{"compound": "GdHfOs₂", "space_group": "Fm3̄m, No. 225", "method": "DFT-r2SCAN", "net moment [μB/formula unit]": 7.14}
{"compound": "La₂₁Mn₈Sn₇C₁₂", "space_group": "Fm3̄m, No. 225", "method": "DFT-r2SCAN", "total magnetization [μB per formula unit]": 0.00}
{"compound": "Zr₂N₂Po", "space_group": "P3̄m1, No. 164", "method": "r2SCAN+rVV10", "net moment [μB/formula unit]": 0.00}
{"compound": "MnCoNi₁₄", "space_group": "Amm2, No. 38", "method": "DFT-r2SCAN", "total magnetization per formula unit [μ_B]": 15.70}
{"compound": "Ta₃Te₂", "space_group": "I4/mmm, No. 139", "method": "DFT (LDA)", "net moment [μB/formula unit]": 0.00}
{"compound": "Co4PtNi2", "space_group": "R3m", "method": "DFT-PBEsol", "remark": "another spin order may be lower", "magnetic moment [μB per formula unit]": 8.41}
{"compound": "Cd₃AsBr₃", "space_group": "P4̄m2, No. 115", "method": "DFT-r2SCAN", "magnetic moment [μB per formula unit]": 0.00}
{"compound": "ZrAuGa2", "space_group": "P4/mmm", "method": "DFT-PBEsol", "total magnetic moment [μB per formula unit]": 0.00}
{"compound": "CuV₅O₁₂", "space_group": "C2/m, No. 12", "method": "r2SCAN+U", "total magnetization per formula unit [μ_B]": 4.00}
{"compound": "Ba₂Au₂CoO₂Se₂", "space_group": "I4/mmm, No. 139", "method": "DFT-PBEsol", "remark": "another spin order may be lower", "net magnetic moment [μB/formula unit]": 2.32}
{"compound": "MnFeAgGe", "space_group": "F4̄3m, No. 216", "method": "DFT-PBE", "remark": "another spin order may be lower", "total spin moment per formula unit [μB]": 5.34}
{"compound": "PdRhO4", "space_group": "P2/m", "method": "DFT-PBEsol", "total spin moment [μB per formula unit]": 0.00}
{"compound": "MgRhIn4", "space_group": "I4/mcm", "method": "r2SCAN+rVV10", "magnetic moment per formula unit [μB]": 0.00}
{"compound": "Hg3(BF4)2ClF3", "space_group": "R-3", "method": "HSE06+D3", "magnetic moment [μB per formula unit]": 0.00}
{"compound": "Zn8Ge8WTe7O48", "space_group": "P312", "method": "r2SCANh", "magnetic moment [μB/formula unit]": 0.00}
{"compound": "Co₂P₂O₇", "space_group": "C2/m, No. 12", "method": "MS0", "remark": "other calculations of this phase find no net moment", "total magnetic moment per formula unit [μB]": 6.00}
{"compound": "Li₉NiCo₅Si₅O₂₀", "space_group": "Pc, No. 7", "method": "r2SCAN+U", "magnetic moment per formula unit [μB]": 0.00}
{"compound": "La₂TiBiO₆", "space_group": "R3, No. 146", "method": "DFT-r2SCAN", "remark": "another spin order may be lower", "magnetic moment per formula unit [μB]": 1.0}
{"compound": "V3TeCl4", "space_group": "Cm", "method": "DFT-r2SCAN", "total magnetic moment [μB/formula unit]": 0.00}
{"compound": "L21 MnNi₂Si", "method": "DFT (LDA)", "total spin moment [μB per formula unit]": 3.78}
{"compound": "HfVP", "space_group": "Pnma, No. 62", "method": "DFT-r2SCAN", "total magnetization per formula unit [μ_B]": 0.00}
{"compound": "hematite (Fe₂O₃)", "method": "optB88-vdW", "remark": "in its own antiferromagnetic order", "net moment [μB/formula unit]": 0.00}
{"compound": "CeZnIn", "space_group": "P6₃/mmc, No. 194", "method": "DFT-r2SCAN", "total spin moment [μB per formula unit]": 0.00}
{"compound": "Sc₂Te₃", "space_group": "R3̄c, No. 167", "method": "r2SCAN+rVV10", "magnetic moment [μB/formula unit]": 0.00}
{"compound": "TeO", "space_group": "P1", "method": "r2SCAN+rVV10", "total magnetization per formula unit [μ_B]": 0.00}
{"compound": "La₄MnOSe₆", "space_group": "P6₃mc, No. 186", "method": "DFT-r2SCAN", "net moment per formula unit [μB]": 0.00}
{"compound": "CsTi₂OTe₂", "space_group": "P4/mmm, No. 123", "method": "r2SCAN+rVV10", "total magnetization [μB per formula unit]": 0.00}
{"compound": "AgFeV2O7", "space_group": "P-1", "method": "r2SCAN+U", "net magnetic moment [μB per formula unit]": 0.00}
{"compound": "Cs₃FeF₆", "space_group": "Fm3̄m, No. 225", "method": "r2SCAN+U", "magnetic moment per formula unit [μB]": 0.00}
{"compound": "GdRu₃B₂", "space_group": "P6/mmm, No. 191", "method": "DFT-r2SCAN", "magnetic moment per formula unit [μB]": 6.50}
{"compound": "Ni₂MoTe₆", "space_group": "C2/m, No. 12", "method": "r2SCAN+rVV10", "remark": "not the ground state; doubtful: the cells may differ in a second way, such as a distortion that only some of them made, so their differences needn't come from the stated change", "magnetic moment [μB per formula unit]": 2.63}
{"compound": "PdNi₃", "space_group": "Cmmm, No. 65", "method": "DFT (LDA)", "remark": "another spin order may be lower", "total magnetic moment [μB per formula unit]": 2.30}